β-Al2TiO5 [Cmcm] / harmonic phonons in HSE06 (as a correction to r2SCAN's) / ratio of the lowest phonon gap's upper edge to its lower (1 if there is no gap) by HSE06: 1 / zero-point energy by HSE06: 85.4 meV per atom / vibrational entropy at 298 K by HSE06: 104.0 J/(mol K) / harmonic heat capacity at 298 K by HSE06: 133.6 J/(mol K); vs measured: standard entropy 109.62 J/(mol K) (298 K), heat capacity 130 J/(mol K) (ceramic, 298 K)